Calculated properties

When Ba2Cu2(SO4)Se2 (C2) is calculated with r2SCAN, the total magnetic moment is 0.00 μB per formula unit.
We ran r2SCAN on lanthanum iridium oxide (La2IrO6) (P21/c) and found that its total magnetic moment is 0.00 μB per formula unit.
When cesium cobalt sulfide (CsCo2S2) (I4/mmm) is calculated with r2SCAN (remark: the magnetic order is undecided), the total magnetic moment is 0.00 μB per formula unit.
When strontium manganese vanadium oxide (SrMn2VO6) (C2/m) is calculated with PBE+U (remark: another spin order may be lower), the total magnetic moment is 9.0 μB per formula unit.
We ran HSE06 on W2MnSe4Te2 (P3m1) (remark: not the ground state) and found that its total magnetic moment is 3.15 μB per formula unit.
We ran HSE06 on hexagonal perovskite-related Ba7Nb4MoO20 and found that its total magnetic moment is 0.00 μB per formula unit.
We ran r2SCAN on LaSc3InN5 (P1) and found that its total magnetic moment is 0.00 μB per formula unit.
When the Ni-Co-Pt compound Ni6Co5Pt (Pm) is calculated with HSE06 (remark: another spin order may be lower), the total magnetic moment is 15.47 μB per formula unit.
We ran HSE12 on the Ca-Zr-Co compound CaZrCo2 (P4/mmm) (remark: another spin order may be lower) and found that its total magnetic moment is 2.26 μB per formula unit.
We ran r2SCAN on Y2Si5 (Cm) and found that its total magnetic moment is 0.00 μB per formula unit.
We ran r2SCAN+rVV10 on BaAg4Sn2Sb2 (I4/mmm) and found that its total magnetic moment is 0.00 μB per formula unit.
We ran r2SCAN on cadmium orthosilicate (Fddd) and found that its total magnetic moment is 0.00 μB per formula unit.
We ran r2SCAN+D4 on SbO2(OH) (P-1) and found that its total magnetic moment is 0.00 μB per formula unit.
When Ba2Cu3O4Cl2 (I4/mmm) is calculated with RPBE (remark: in its own antiferromagnetic order), the total magnetic moment is 0.00 μB per formula unit.
We ran r2SCAN on the Cs-Pt-Ga compound CsPt2Ga2 (I4/mmm) and found that its total magnetic moment is 0.00 μB per formula unit.
We ran r2SCAN on rubidium lithium rhodium fluoride (RbLiRhF6) (P312) and found that its total magnetic moment is 1.00 μB per formula unit.
We ran r2SCAN+rVV10 on FeCoRhSbAs4 (Cc) and found that its total magnetic moment is 0.00 μB per formula unit.
We ran r2SCAN+rVV10 on scandium nickel zinc antimonide (Sc2Ni3ZnSb3) (P3m1) and found that its total magnetic moment is 0.00 μB per formula unit.
We ran HSE06 on RbCuThSeS2 (Cmcm) and found that its total magnetic moment is 0.00 μB per formula unit.
When the V-Ni-Pd compound V2Ni5Pd (I4/mmm) is calculated with PBEsol (remark: another spin order may be lower), the total magnetic moment is 2.15 μB per formula unit.
When the Ca-Co-Pd-Zn compound Ca2CoPdZn (Imm2) is calculated with optPBE-vdW, the total magnetic moment is 0.00 μB per formula unit.
When Cr(OH)S (I41md) is calculated with PBE, the total magnetic moment is 0.00 μB per formula unit.
We ran r2SCAN on yttrium iron silicide (YFe4Si2) (Pnnm) and found that its total magnetic moment is 9.16 μB per formula unit.
We ran r2SCAN on strontium magnesium cobalt oxide (Sr2MgCoO6) (Fm-3m) and found that its total magnetic moment is 3.0 μB per formula unit.
When neodymium nickel germanide (NdNiGe2) (Cmcm) is calculated with r2SCAN (remark: 4f moments left out), the total magnetic moment is 0.00 μB per formula unit.
When barium gadolinium neptunium oxide (Ba2GdNpO6) (Fm-3m) is calculated with r2SCAN+U, the total magnetic moment is 9.0 μB per formula unit.
We ran PBE on hafnium cobalt nickel silicide (HfCoNiSi2) (I-4m2) (remark: other calculations of this phase find no net moment) and found that its total magnetic moment is 0.88 μB per formula unit.
We ran r2SCAN+rVV10 on pyrite-type CdSe2 (Pa-3) and found that its total magnetic moment is 0.00 μB per formula unit.
We ran r2SCAN+rVV10 on double perovskite Ba2ScSbO6 and found that its total magnetic moment is 0.00 μB per formula unit.
We ran r2SCAN on the Re-Ru-Ir compound ReRuIr2 (Cmcm) and found that its total magnetic moment is 0.00 μB per formula unit.
When the Sc-Pd compound ScPd3 (P63/mmc) is calculated with r2SCAN, the total magnetic moment is 0.00 μB per formula unit.
When Ca2CoRhH6 (Fm-3m) is calculated with PBEsol, the total magnetic moment is 0.00 μB per formula unit.